| Compound | Symmetry | Case | Functional | Result |
|---|---|---|---|---|
| NbPtGe | Pnma | - | DFT-r2SCAN | mean imaginary part of the interband dielectric function from 800 to 2500 nm 29 |
| Mg3HgSe4 | R-3m, no. 166 | - | DFT-PBEsol | lowest q = 0 optical phonon frequency ν_opt (minus sign if imaginary) -27.81 1/cm |
| Ni7(TeO3)6Cl2 | R-3, no. 148 | - | r2SCAN+U | m*_DOS (electrons) 8.2 mₑ; CB effective density of states at room temperature 5.8e+20 per cm³; separation between the lowest conduction band and the next one of the same spin 0.00 eV; effective mass of holes 4.4 mₑ; hole DOS mass m_dh 3.4 mₑ; effective valence band density of states (300 K) 1.6e+20 per cm³ |
| La3Y3Zn3AlSn2 | Imm2, no. 44 | on the lattice of La3Y3Zn3AlGa2 | MACE-MPA-0 (machine-learned potential) | lowest q = 0 optical phonon frequency ν_opt (minus sign if imaginary) 35.69 1/cm |